Within SevenNet-0 (machine-learned potential), WGe2SiO8 in P3 is found to have a volume of the conventional unit cell of 251.3 Å³ and a number of formula units Z of 1.
Within HSE06+D3, As5BrCl2Ga5H5I2 in Pmn21 is found to have a volume of the unit cell (40 atoms) of 890.0 Å³.